Simulation summary

HSE06 gives TbSb₃Se₆ in No. 11 (remark: 4f levels left out) a theoretical band-gap energy of 1.0 eV.

r2SCAN+rVV10 gives C₁₅H₁₇ClN₂O in No. 2 a ∂Eg/∂p of -61.2 meV/GPa, a theoretical band-gap deformation potential dE_g/d ln V of 0.85 eV, a theoretical direct-gap volume deformation potential aV of 0.70 eV and an inverse volume compressibility of 13.9 GPa.

r2SCAN+rVV10 predicts that CsRb₂InP₂ in No. 72 has an n-type DOS effective mass of 0.22 m_e, an effective density of states in the conduction band at 300 K of 2.6e+18 cm⁻³, an energy difference between the first and second conduction bands of 1.20 eV, an effective mass of holes of 2.7 m_e, a hole density-of-states effective mass of 3.8 m_e and an effective density of states in the valence band at 300 K of 1.9e+20 cm⁻³.

r2SCAN+rVV10 gives the (201) surface of FrMoO3F in P4bm a γ_surf of 0.4 J/m^2.

GGA-PBEsol gives Cd at the In position in CuIn₂Bi₂ in No. 15 (1 in 12) a lattice parameter a of 6.449 Å, a b-axis length of 12.06 Å, a c-axis lattice parameter of 6.333 Å, an average nearest-neighbor distance at the 9-coordinate dopant site of 3.110 Å and a ΔV_atom/V_atom of -0.396 %.

GGA-PBEsol predicts that aluminium titanate (Al₂TiO₅) in No. 58 (+3% biaxial strain in the (010) plane, other dimensions held) has an average electron effective mass of 2.16 m_e.

r2SCAN+U+rVV10 predicts that KCaCrBr6 in P-31c has a mean K Bader volume of 21.8 Å3, a mean Ca Bader volume of 13.8 Å3, a mean Cr Bader volume of 10.3 Å3 and a mean Br Bader volume of 40.1 Å3.

r2SCAN+rVV10 gives CsRbYb2Bi2 in P4mm an average electron effective mass of 0.46 m_e.